K2VO9Se2 (No. 9); r2SCAN+U+rVV10; average volume per atom: 15 Å³/atom